Simulation summary

Crystal	Space group	Functional	Result
Al6Ga5Zn	C2/m, monoclinic	r2SCAN	interband ε2 (3 eV) 5.2; interband ε2 (5 eV) 1.0
Ga5Rh6Zr	Cmmm, orthorhombic	r2SCAN	interband ε2 (0.5 eV) 34; interband ε2 (0.75 eV) 24; interband ε2 (1 eV) 27; interband ε2 (1.25 eV) 24; interband ε2 (1.5 eV) 20; interband ε2 (2 eV) 17
RuCoMn4	Cmmm, orthorhombic	r2SCAN	interband ε2 (3 eV) 22; interband ε2 (5 eV) 8.3
Sc2C	R-3m, rhombohedral	r2SCAN	interband ε2 (0.5 eV) 16; interband ε2 (0.75 eV) 17; interband ε2 (1 eV) 14; interband ε2 (1.25 eV) 12; interband ε2 (1.5 eV) 13; interband ε2 (2 eV) 10
YAlSi	P-6m2	r2SCAN	interband ε2 (0.5 eV) 60; interband ε2 (0.75 eV) 56; interband ε2 (1 eV) 37; interband ε2 (1.25 eV) 29; interband ε2 (1.5 eV) 26; interband ε2 (2 eV) 32
Mg2IrPd	P4/mmm	r2SCAN	interband ε2 (0.5 eV) 32; interband ε2 (0.75 eV) 31; interband ε2 (1 eV) 24; interband ε2 (1.25 eV) 21; interband ε2 (1.5 eV) 21; interband ε2 (2 eV) 19
Ga3Sc	P63/mmc, hexagonal	r2SCAN	interband ε2 (3 eV) 23; interband ε2 (5 eV) 9.2
YLaCa2	P4mm, tetragonal	r2SCAN	interband ε2 (0.5 eV) 75; interband ε2 (0.75 eV) 56; interband ε2 (1 eV) 35; interband ε2 (1.25 eV) 30; interband ε2 (1.5 eV) 22; interband ε2 (2 eV) 14
PtY4Ge8	Pmm2, orthorhombic	r2SCAN	interband ε2 (3 eV) 14; interband ε2 (5 eV) 9.5
Zn4Au2Pd	Cmmm, orthorhombic	r2SCAN	interband ε2 (0.5 eV) 102; interband ε2 (0.75 eV) 62; interband ε2 (1 eV) 37; interband ε2 (1.25 eV) 22; interband ε2 (1.5 eV) 13; interband ε2 (2 eV) 8.0
AuAg4Y	F-43m, cubic	r2SCAN	interband ε2 (3 eV) 9.6; interband ε2 (5 eV) 4.2
PdThLiGe2	I-4m2, tetragonal	r2SCAN	interband ε2 (0.5 eV) 12; interband ε2 (0.75 eV) 17; interband ε2 (1 eV) 38; interband ε2 (1.25 eV) 25; interband ε2 (1.5 eV) 21; interband ε2 (2 eV) 18